Computed values

| Compound | Symmetry | Method | Remark | Result |
|---|---|---|---|---|
| CaZrTcH6 | F-43m | DFT (PBEsol) | - | magnetic moment 0.00 μB per formula unit |
| Ag2HgSnTeSe3 | P1 | HSE06 hybrid DFT | - | net moment m per formula unit 0.00 μB |
| ScCrRu4Ga2 | P4/mmm | r2SCAN meta-GGA | - | net magnetic moment 0.00 μB per formula unit |
| Cu3S2 | R-3m | r2SCAN meta-GGA | - | magnetic moment 0.00 μB/formula unit |
| Y5Ni8Cu4 | Imm2 | r2SCAN meta-GGA | - | total spin moment 0.00 μB/formula unit |
| C14 TiZn2 | P63/mmc | DFT (PBEsol) | - | magnetic moment 1.11 μB/formula unit |
| Na2FeI4 | Amm2 | r²SCAN+U+rVV10 | - | magnetic moment per formula unit 0.00 μB |
| PrSCl | P4/nmm | DFT (PBEsol) | another spin order may be lower | magnetic moment 2.00 μB/formula unit |
| ScCrO4 | I41/amd | r²SCAN+U | - | net magnetic moment 1.00 μB/formula unit |
| CoPtAl2 | P4/mmm | RPBE | - | net moment 0.8 μB/formula unit |
| Mn3IrSi | P213 | r2SCAN meta-GGA | the magnetic order is undecided | total magnetic moment 3.40 μB/formula unit |
| Zn2OSe | P21/c | r²SCAN+rVV10 | - | net magnetic moment 0.00 μB/formula unit |
| TiWO4 | I41md | r²SCAN+U | - | total magnetic moment 2.00 μB per formula unit |
| BaPdS2 | Cmcm | optB86b-vdW | - | total magnetic moment 0.00 μB/formula unit |
| thiospinel CuZr2S4 | - | r2SCAN meta-GGA | - | net magnetic moment 0.00 μB per formula unit |
| CuCrO2F2 | P21/m | PBE+U | another spin order may be lower | magnetic moment 1.00 μB/formula unit |